Simulation summary

With r2SCAN+rVV10 with the gap of HSE06, with independent particles, we obtain for matlockite-type BiOI a film's extinction coefficient k at 248 nm of 1.78 and a film's refractive index n at 248 nm of 3.53.